| Crystal | Theory | Mean Bader basin volume (Hg) [Å³] | Mean Bader basin volume (Os) [Å³] | Mean Bader basin volume (O) [Å³] |
|---|---|---|---|---|
| Hg2Os2O7 pyrochlore | r²SCAN | 17.9 | 10.6 | 11.3 |